DFT results

According to PBEsol, KBaSb (P4/nmm, tetragonal) has a volume of the conventional unit cell of 282.9 Å³ and a number of formula units Z of 2.

At the SevenNet-l3i5 (machine-learned potential) level, Sc2ZrGa (P4/mmm) shows a unit cell volume of 88.35 Å³ and a number of formula units Z of 1.

According to r²SCAN, Th2N2ICl (P4mm, tetragonal) has a unit-cell volume of 139.9 Å³, a number of atoms in the cell of 6 and a volume per atom of 23.32 Å³.

At the MACE-MPA-0 (machine-learned potential) level, CaZnTi4O8 (Amm2) shows a unit cell volume (Z = 2) of 297.2 Å³.

According to PBEsol, TaC (P-62m, hexagonal) has a unit-cell volume (6 atoms) of 71.54 Å³.

At the PBEsol level, AgCu3Ni2Sn2 (R-3m, rhombohedral) shows a unit cell volume (hexagonal axes) of 336.1 Å³ and a number of atoms in the cell of 24.

According to PBEsol, TiGeSi (F222, orthorhombic) has a unit-cell volume of 351.5 Å³ and a number of formula units Z of 8.

At the r²SCAN+SOC level, CsSrGaCl6 (P312) shows a volume of the conventional unit cell of 318.1 Å³ and a number of atoms in the cell of 9.